Simulation summary

| Compound | Space group | Case | Method | Vacancy-induced change in total magnetic moment [μB] |
|---|---|---|---|---|
| Ge2Te2Se | Cmc21 | neutral Ge vacancy | r2SCAN+rVV10 | 0.00 |
| Gd₃InO₆ | Ia3̄ | V_O⁰ defect | DFT (r2SCAN) | 0.00 |
| Mg₆VO₈ | Fm3̄m | Vac_V⁰ defect | r2SCAN+U | -5 |
| Ba₃Ga₂O₆ | C2/c | V_O⁰ defect | DFT (r2SCAN) | 0.00 |
| Ba₅In₄Te₄S₇ | Imm2 | V_S⁰ defect | DFT (r2SCAN) | 0.00 |
| Mn₃Nb₈O₁₆ | Cm | V_O⁰ defect | DFT (r2SCAN) | 0.75 |
| RbNbTeO₆ | Imma | V_O⁰ defect | DFT (r2SCAN) | 0.00 |
| Na₂HfO₃ | C2/m | V_O⁰ defect | DFT (r2SCAN) | 0.00 |
| Cu₂ZnSiTe₃S | Cm | V_S⁰ defect | DFT (r2SCAN) | 0.00 |
| BaSbBr | P2₁/m | V_Br⁰ defect | r2SCAN+rVV10 | 0.00 |
| YCu2ScTe4 | P2/m | neutral Cu vacancy | r2SCAN+rVV10 | 0.00 |
| GeTeSe | P2₁/m | V_Ge⁰ defect | r2SCAN+rVV10 | 0.00 |